Simulation summary

calcium aluminum silicide Ca$_{2}$Al$_{3}$Si (R-3m) / r²SCAN / cell volume V (hexagonal axes): 362.9 Å³ / number of formula units Z: 3
tungsten tantalum titanium carbide WTaTiC$_{3}$ (P-6) / AM05 / cell volume V: 64.14 Å³ / number of formula units Z: 1
magnesium aluminum selenide MgAl$_{2}$Se$_{4}$ (Fd-3m) / HSE / cell volume V: 1238 Å³ / number of atoms in the cell: 56
lithium indium iodide LiInI (P-1) / r2SCAN+rVV10 / cell volume V (Z = 4): 342.1 Å³ / volume per atom: 28.51 Å³
Tl2TiF6 (P-3m1) / r2SCAN+rVV10 / cell volume V (9 atoms): 140.2 Å³
CoIr (I41/amd) / r²SCAN / cell volume V (Z = 4): 101.0 Å³
cesium gold bismuth bromide Cs$_{2}$AuBiBr$_{6}$ (P4/mmm) / GGA-PBE / cell volume V (10 atoms): 389.0 Å³
moganite (silicon(IV) oxide) / r²SCAN / cell volume V (Z = 12): 455.0 Å³